DFT results

formula	space group	system	theory	remark	result
mitrofanovite Pt3Te4	-	Fe in dilute solid solution	r2SCAN+rVV10	it replaces Pt	enthalpy of solution at saturation 1.23 eV; solute relaxation volume -0.8 Å³ per solute atom; μ_solute 3.0 μ_B
Sc3S4	C2/m	dilute La(Sc) defect	r²SCAN	-	enthalpy of solution at saturation 1.09 eV; solute relaxation volume 19.2 Å³ per solute atom